N12 run on CuInO (space group R-3m, no. 166) finished: conventional cell volume (hexagonal axes) = 599.9 Å³, number of formula units Z = 12
DFT-HSE06 run on Mo2TiHfO10 (space group P-1, no. 2) finished: conventional cell volume = 225.9 Å³, number of atoms in the cell = 14, volume per atom = 16.14 Å³
PET-MAD-S 1.6+D3(BJ) (machine-learned potential) run on Ba3NBi (space group Pm-3m) finished: conventional cell volume = 164.3 Å³, number of atoms in the cell = 5
DFT-r2SCAN run on Mo3Nb2HfN6 (space group P312, no. 149) finished: conventional cell volume (Z = 1) = 126.7 Å³
r2SCAN+rVV10 run on CdLi2SiTe4 (space group I-42m, no. 121) finished: conventional cell volume (Z = 2) = 479.4 Å³, volume per atom = 29.96 Å³
DFT-r2SCAN run on AlLiKCsH6 (space group F-43m, no. 216) finished: conventional cell volume (40 atoms) = 541.5 Å³
PET-OMat-S (machine-learned potential) run on Pt3CoMn4 (space group Pmmm, no. 47) finished: conventional cell volume (Z = 1) = 115.4 Å³
r2SCAN+rVV10 run on SrCuInTe3 (space group P21/m) finished: conventional cell volume (Z = 2) = 356.6 Å³
r2SCAN+rVV10 run on Rb2SeBr4 (space group I4/mmm, no. 139) finished: conventional cell volume = 512.0 Å³, number of atoms in the cell = 14
DFT-r2SCAN run on Pt3Ir2Al (space group Cmmm) finished: conventional cell volume (24 atoms) = 350.9 Å³, volume per atom = 14.62 Å³
MACE-MPA-0 (machine-learned potential) run on AlRuSc2O6 (space group R-3, no. 148) finished: conventional cell volume (hexagonal axes, Z = 3) = 322.0 Å³, volume per atom = 10.73 Å³
TM run on AlGaNP (space group Cc, no. 9) finished: conventional cell volume (16 atoms) = 238.0 Å³